DFT results

At the r²SCAN level, Au3Zr2 (P4/nmm, tetragonal) shows a product of resistivity and electron mean free path along the least favourable axis of 85.4 ×10⁻¹⁶ Ω m² and a transport spin polarisation of -33 %.